Computed values

Calculations on FeO (P21/c) with r2SCAN+U yield a spin polarisation of the current along its most favourable direction of 0.0 %, a max. AM spin splitting of 0.00 eV, an avg. altermagnetic splitting ΔE_avg of 0.000 eV and an E(lowest non-altermagnetic order) − E(lowest altermagnetic order) of -18.6 meV per magnetic atom.
Calculations on Mn2ZnGe (P4/mmm) with DFT (r2SCAN) yield a spin polarisation of the current along its most favourable direction of 0.0 %, a max. AM spin splitting of 0.00 eV, an avg. altermagnetic splitting ΔE_avg of 0.000 eV and an E(lowest non-altermagnetic order) − E(lowest altermagnetic order) of 0.0 meV per magnetic atom.
With r2SCAN+rVV10, we obtain for the silver rhenium chloride Ag₂ReCl₆ (R3̄, no. 148) a spin polarisation of the current along its most favourable direction of 0.0 %, a max. AM spin splitting of 0.00 eV and an avg. altermagnetic splitting ΔE_avg of 0.000 eV.
Calculations on CrF3 (Cmcm) with r2SCAN+U yield a spin polarisation of the current along its most favourable direction of 0.0 %, a max. AM spin splitting of 0.00 eV, an avg. altermagnetic splitting ΔE_avg of 0.000 eV and an E(lowest non-altermagnetic order) − E(lowest altermagnetic order) of 0.0 meV per magnetic atom.
With DFT (r2SCAN), we obtain for the silver platinum oxide AgPtO₃ (Cc, no. 9) a spin polarisation of the current along its most favourable direction of 0.0 %, a max. AM spin splitting of 0.00 eV, an avg. altermagnetic splitting ΔE_avg of 0.000 eV and an E(lowest non-altermagnetic order) − E(lowest altermagnetic order) of -32.4 meV per magnetic atom.
Calculations on VCl3 (P-1) with r2SCAN+U yield a spin polarisation of the current along its most favourable direction of 0.0 %, a max. AM spin splitting of 0.00 eV and an avg. altermagnetic splitting ΔE_avg of 0.000 eV.
Calculations on the zinc manganese fluoride ZnMnF₄ (P2₁/c, no. 14) with r2SCAN+U yield a spin polarisation of the current along its most favourable direction of 0.0 %, a max. AM spin splitting of 0.00 eV, an avg. altermagnetic splitting ΔE_avg of 0.000 eV and an E(lowest non-altermagnetic order) − E(lowest altermagnetic order) of -0.4 meV per magnetic atom.
Calculations on the titanium bromide TiBr₂ (P3̄m1, no. 164) with r2SCAN+U+rVV10 yield a spin polarisation of the current along its most favourable direction of 0.0 %, a max. AM spin splitting of 0.00 eV and an avg. altermagnetic splitting ΔE_avg of 0.000 eV.